Simulation summary

[r2SCAN] AuZr4C2 [Cmcm]: plasma energy = 3.01 eV, RMS Fermi velocity = 3.26 ×10⁵ m/s, ρλ = 19.0 ×10⁻¹⁶ Ω m², lowest Drude plasma frequency = 1.88 eV, plasma frequency along the direction where it is highest = 4.11 eV, ρ × λ (best axis) = 10.7 ×10⁻¹⁶ Ω m²
[r2SCAN] ZrY4N5 [I4/m]: plasma energy = 3.94 eV, RMS Fermi velocity = 7.55 ×10⁵ m/s, ρλ = 24.3 ×10⁻¹⁶ Ω m², lowest Drude plasma frequency = 3.80 eV, plasma frequency along the direction where it is highest = 4.20 eV, ρ × λ (best axis) = 21.5 ×10⁻¹⁶ Ω m²
[r2SCAN] Zr8Pd3Ag [P4/mmm]: plasma energy = 3.89 eV, RMS Fermi velocity = 4.65 ×10⁵ m/s, ρλ = 16.4 ×10⁻¹⁶ Ω m², lowest Drude plasma frequency = 3.06 eV, plasma frequency along the direction where it is highest = 4.24 eV, ρ × λ (best axis) = 13.5 ×10⁻¹⁶ Ω m²
[r2SCAN] GaAu3Sr2Ge4 [P-4m2]: plasma energy = 4.16 eV, RMS Fermi velocity = 7.39 ×10⁵ m/s, ρλ = 22.1 ×10⁻¹⁶ Ω m², lowest Drude plasma frequency = 2.60 eV, plasma frequency along the direction where it is highest = 4.75 eV, ρ × λ (best axis) = 17.5 ×10⁻¹⁶ Ω m²
[r2SCAN] Al2TaHf3C2 [P3m1]: plasma energy = 3.66 eV, RMS Fermi velocity = 5.02 ×10⁵ m/s, ρλ = 20.0 ×10⁻¹⁶ Ω m², lowest Drude plasma frequency = 2.86 eV, plasma frequency along the direction where it is highest = 4.00 eV, ρ × λ (best axis) = 18.2 ×10⁻¹⁶ Ω m²
[r2SCAN] Hg3KRb4F12 [Im-3m]: plasma energy = 1.23 eV, RMS Fermi velocity = 1.93 ×10⁵ m/s, ρλ = 67.6 ×10⁻¹⁶ Ω m², spin polarization P of the electric current = -100 %
[r2SCAN] Sc3P2S [P-3m1]: plasma energy = 4.11 eV, RMS Fermi velocity = 7.04 ×10⁵ m/s, ρλ = 21.1 ×10⁻¹⁶ Ω m², lowest Drude plasma frequency = 3.33 eV, plasma frequency along the direction where it is highest = 4.45 eV, ρ × λ (best axis) = 18.1 ×10⁻¹⁶ Ω m²
[r2SCAN] Sc6As2S [C2/m]: plasma energy = 1.76 eV, RMS Fermi velocity = 2.03 ×10⁵ m/s, ρλ = 34.2 ×10⁻¹⁶ Ω m², lowest Drude plasma frequency = 1.14 eV, plasma frequency along the direction where it is highest = 2.38 eV, ρ × λ (best axis) = 18.8 ×10⁻¹⁶ Ω m²
[r2SCAN] AlCu3Ca2 [P6_3/mmc]: plasma energy = 3.97 eV, RMS Fermi velocity = 4.65 ×10⁵ m/s, ρλ = 16.4 ×10⁻¹⁶ Ω m², lowest Drude plasma frequency = 3.44 eV, plasma frequency along the direction where it is highest = 4.86 eV, ρ × λ (best axis) = 11.1 ×10⁻¹⁶ Ω m²
[r2SCAN] IrNi12Co3 [P4/mmm]: plasma energy = 5.04 eV, RMS Fermi velocity = 3.14 ×10⁵ m/s, ρλ = 8.34 ×10⁻¹⁶ Ω m², lowest Drude plasma frequency = 4.79 eV, plasma frequency along the direction where it is highest = 5.17 eV, ρ × λ (best axis) = 7.98 ×10⁻¹⁶ Ω m²
[r2SCAN] Sc6NiRu5 [Immm]: plasma energy = 5.86 eV, RMS Fermi velocity = 6.37 ×10⁵ m/s, ρλ = 9.62 ×10⁻¹⁶ Ω m², lowest Drude plasma frequency = 5.43 eV, plasma frequency along the direction where it is highest = 6.34 eV, ρ × λ (best axis) = 8.26 ×10⁻¹⁶ Ω m²
[r2SCAN] PtBaGe [P2_13]: plasma energy = 2.49 eV, RMS Fermi velocity = 5.53 ×10⁵ m/s, ρλ = 44.4 ×10⁻¹⁶ Ω m²
[r2SCAN] Cu2YP2 [P-3m1]: plasma energy = 4.77 eV, RMS Fermi velocity = 5.68 ×10⁵ m/s, ρλ = 12.8 ×10⁻¹⁶ Ω m², lowest Drude plasma frequency = 4.61 eV, plasma frequency along the direction where it is highest = 4.85 eV, ρ × λ (best axis) = 12.6 ×10⁻¹⁶ Ω m²
[r2SCAN] NiSc [Cmcm]: plasma energy = 4.58 eV, RMS Fermi velocity = 4.25 ×10⁵ m/s, ρλ = 10.5 ×10⁻¹⁶ Ω m², lowest Drude plasma frequency = 3.09 eV, plasma frequency along the direction where it is highest = 5.72 eV, ρ × λ (best axis) = 7.19 ×10⁻¹⁶ Ω m²
[r2SCAN] Ga6MoHf [P4/mmm]: plasma energy = 3.09 eV, RMS Fermi velocity = 4.19 ×10⁵ m/s, ρλ = 24.6 ×10⁻¹⁶ Ω m², lowest Drude plasma frequency = 2.68 eV, plasma frequency along the direction where it is highest = 3.27 eV, ρ × λ (best axis) = 22.9 ×10⁻¹⁶ Ω m²
[r2SCAN] Ba2Ga3Al4Ge [P-4m2]: plasma energy = 4.50 eV, RMS Fermi velocity = 8.63 ×10⁵ m/s, ρλ = 23.2 ×10⁻¹⁶ Ω m², lowest Drude plasma frequency = 1.72 eV, plasma frequency along the direction where it is highest = 5.37 eV, ρ × λ (best axis) = 16.8 ×10⁻¹⁶ Ω m²
[r²SCAN+rVV10] BaAsN [C2/m]: plasma energy = 3.18 eV, RMS Fermi velocity = 4.49 ×10⁵ m/s, ρλ = 26.6 ×10⁻¹⁶ Ω m², lowest Drude plasma frequency = 1.14 eV, plasma frequency along the direction where it is highest = 3.95 eV, ρ × λ (best axis) = 17.4 ×10⁻¹⁶ Ω m²
[r2SCAN] Cd4AuPdLi2 [P4/mmm]: plasma energy = 7.52 eV, RMS Fermi velocity = 11.5 ×10⁵ m/s, ρλ = 10.3 ×10⁻¹⁶ Ω m², lowest Drude plasma frequency = 7.38 eV, plasma frequency along the direction where it is highest = 7.60 eV, ρ × λ (best axis) = 10.0 ×10⁻¹⁶ Ω m²
[r2SCAN] HfRhCu4 [F-43m]: plasma energy = 3.93 eV, RMS Fermi velocity = 3.24 ×10⁵ m/s, ρλ = 11.2 ×10⁻¹⁶ Ω m²
[r2SCAN] rock-salt yttrium monoselenide [Fm-3m]: plasma energy = 6.52 eV, RMS Fermi velocity = 8.77 ×10⁵ m/s, ρλ = 10.7 ×10⁻¹⁶ Ω m²
[r2SCAN] Rh3Ru2FeSc2B2 [Pbam]: plasma energy = 2.88 eV, RMS Fermi velocity = 3.45 ×10⁵ m/s, ρλ = 21.4 ×10⁻¹⁶ Ω m², lowest Drude plasma frequency = 2.11 eV, plasma frequency along the direction where it is highest = 3.81 eV, ρ × λ (best axis) = 11.9 ×10⁻¹⁶ Ω m²
[r2SCAN] Al9Pt2Ba [I4_1/amd]: plasma energy = 3.29 eV, RMS Fermi velocity = 4.58 ×10⁵ m/s, ρλ = 23.4 ×10⁻¹⁶ Ω m², lowest Drude plasma frequency = 2.35 eV, plasma frequency along the direction where it is highest = 4.64 eV, ρ × λ (best axis) = 13.3 ×10⁻¹⁶ Ω m²
[r2SCAN] Co5Fe4 [I4/mmm]: plasma energy = 6.50 eV, RMS Fermi velocity = 5.53 ×10⁵ m/s, ρλ = 9.02 ×10⁻¹⁶ Ω m², lowest Drude plasma frequency = 6.37 eV, plasma frequency along the direction where it is highest = 6.76 eV, ρ × λ (best axis) = 7.35 ×10⁻¹⁶ Ω m²
[r2SCAN] InRhCa [P-62m]: plasma energy = 3.95 eV, RMS Fermi velocity = 5.17 ×10⁵ m/s, ρλ = 17.5 ×10⁻¹⁶ Ω m², lowest Drude plasma frequency = 3.48 eV, plasma frequency along the direction where it is highest = 4.16 eV, ρ × λ (best axis) = 16.7 ×10⁻¹⁶ Ω m²
[r2SCAN] Ir6Fe5Cr [Immm]: plasma energy = 2.76 eV, RMS Fermi velocity = 3.07 ×10⁵ m/s, ρλ = 22.1 ×10⁻¹⁶ Ω m², lowest Drude plasma frequency = 2.53 eV, plasma frequency along the direction where it is highest = 3.13 eV, ρ × λ (best axis) = 16.5 ×10⁻¹⁶ Ω m²
[r2SCAN] Ni7Ge3 [C2/m]: plasma energy = 3.81 eV, RMS Fermi velocity = 3.64 ×10⁵ m/s, ρλ = 13.4 ×10⁻¹⁶ Ω m², lowest Drude plasma frequency = 2.96 eV, plasma frequency along the direction where it is highest = 4.68 eV, ρ × λ (best axis) = 9.95 ×10⁻¹⁶ Ω m²
[r2SCAN] LaMg6Cu6 [Immm]: plasma energy = 4.20 eV, RMS Fermi velocity = 4.88 ×10⁵ m/s, ρλ = 14.6 ×10⁻¹⁶ Ω m², lowest Drude plasma frequency = 3.96 eV, plasma frequency along the direction where it is highest = 4.46 eV, ρ × λ (best axis) = 13.1 ×10⁻¹⁶ Ω m²
[r2SCAN] RhScSb [Pnma]: plasma energy = 3.37 eV, RMS Fermi velocity = 4.44 ×10⁵ m/s, ρλ = 20.0 ×10⁻¹⁶ Ω m², lowest Drude plasma frequency = 2.54 eV, plasma frequency along the direction where it is highest = 4.23 eV, ρ × λ (best axis) = 12.6 ×10⁻¹⁶ Ω m²
[r2SCAN] HfCoSi [Cmcm]: plasma energy = 4.15 eV, RMS Fermi velocity = 5.01 ×10⁵ m/s, ρλ = 14.7 ×10⁻¹⁶ Ω m², lowest Drude plasma frequency = 2.61 eV, plasma frequency along the direction where it is highest = 5.61 eV, ρ × λ (best axis) = 8.22 ×10⁻¹⁶ Ω m²
[r2SCAN] In3Ag2RhLa3 [P-62m]: plasma energy = 3.24 eV, RMS Fermi velocity = 3.52 ×10⁵ m/s, ρλ = 18.3 ×10⁻¹⁶ Ω m², lowest Drude plasma frequency = 3.17 eV, plasma frequency along the direction where it is highest = 3.38 eV, ρ × λ (best axis) = 15.0 ×10⁻¹⁶ Ω m²
[r2SCAN] Y5Si2As2 [Cmce]: plasma energy = 2.10 eV, RMS Fermi velocity = 2.37 ×10⁵ m/s, ρλ = 28.7 ×10⁻¹⁶ Ω m², lowest Drude plasma frequency = 1.65 eV, plasma frequency along the direction where it is highest = 2.33 eV, ρ × λ (best axis) = 24.1 ×10⁻¹⁶ Ω m²
[r2SCAN] Pd5La2Si2 [P4/mmm]: plasma energy = 3.66 eV, RMS Fermi velocity = 4.64 ×10⁵ m/s, ρλ = 18.4 ×10⁻¹⁶ Ω m², lowest Drude plasma frequency = 3.26 eV, plasma frequency along the direction where it is highest = 3.84 eV, ρ × λ (best axis) = 17.1 ×10⁻¹⁶ Ω m²